Compound & Space group & System & Functional & Remark & Result \\
\hline
Cs2PdPu3O12 & C2/m, #12 & - & r²SCAN & - & sizes of spin moments (with spin-orbit coupling, Pd) 0.42 μB; net spin moment (with spin-orbit coupling) 3.80 μB per formula unit \\
hexagonal La2O3 & - & nitrogen–nitrogen complex (N_O–N_O) & HSE06 & the host may rearrange around N_O–N_O(+8); N_O–N_O(+8) may not be converged; a level of N_O–N_O may be missing & net spin moment (charge +8) 0 μB \\